With PBEsol, we obtain for AgAlSe₂ (P3m1) ((0001) biaxial strain, ε = -0.5%) a computed smallest direct gap of 0.978 eV. Experiment gives unstrained AgAlSe2 (chalcopyrite, I-42d) a band gap of 2.55 eV. With r2SCAN+U, we obtain for FeIrO₆Sr₂ (P2₁/c) a magnetic moment on the iron atom of 3.93 μB and a magnetic moment on the iridium atom of 0.94 μB. Calculations on Ag₃Bi₃Se₈Ti (R-3m) with r2SCAN+rVV10 yield an effective mass of electrons of 1.70 m_e. With HSE06, we obtain for O₅ReY₂ (I4/m) a computed minimum direct band gap of 2.04 eV, a computed band gap including spin-orbit coupling of 1.90 eV and a computed direct band gap with SOC of 1.92 eV. With PBEsol, we obtain for COTaV (P-6m2) a lowest zone-center optical phonon frequency (negative if imaginary) of 56.74 1/cm. With r2SCAN+rVV10, we obtain for I₄SeTl₆ (P4/mnc) a rate of change of the band gap with pressure of -180 meV/GPa, a computed slope of E_g versus the natural logarithm of volume of 2.92 eV, a computed direct-gap volume deformation potential a_V of 2.92 eV and a B of 16.2 GPa. With r²SCAN, we obtain for AlFe₂Ge (Fm-3m) a number of 4p electrons per germanium atom in filled states of 2.9 and an occupied Ge 4p band centre relative to E_F of -4.79 eV. Calculations on Mn₂RuSi (F-43m) with r²SCAN yield a formation energy per atom of -0.37 eV/atom. Calculations on InPo (R3m) with r2SCAN+rVV10 yield a closest In–In contact distance of 2.78 Å and a shortest In–Po distance of 2.93 Å. Calculations on a (210)-oriented F₃NSr₃ surface (Pm-3m) (SrF₂-terminated, with Sr₂NF beneath, from the bulk band edges) with HSE06 yield a surface electron affinity (EA) of 0.54 eV. With HSE06 + spin-orbit coupling, we obtain for holes in CaF₂ (Fm-3m) a maximum PF/τ at room temperature of 38 ×10¹⁰ W/(m K² s), a maximum PF/τ at 600 K of 77 ×10¹⁰ W/(m K² s) and a maximum PF/τ at 900 K of 100 ×10¹⁰ W/(m K² s). With r2SCAN+U, we obtain for CuF₁₂Hg₃Rb₄ (I4/mmm) a net magnetic moment μ of 0.05 Bohr magnetons per atom.